Q: What does PBEsol+DMFT give for Co3Cu (R-3m)?
A: The electronic specific-heat coefficient γ is 47.72 mJ/(mol K²).

Q: What does PBEsol+DMFT give for Ir2Co3Rh (Pmm2)?
A: The electronic specific-heat coefficient γ is 48.024 mJ/(mol K²).

Task: estimate the PBEsol+DMFT result for PtNi2 (I41/amd).
Answer: electronic specific-heat coefficient γ 27.723 mJ/(mol K²)

Q: What does PBEsol+DMFT give for VNb (Cmmm) (cell parameters taken from TaNb)?
A: The electronic specific-heat coefficient γ is 15.996 mJ/(mol K²).
Experiment gives unstrained Nb0.5V0.5 (alloy, Im-3m) a Sommerfeld coefficient of 8.16 mJ/(mol K²).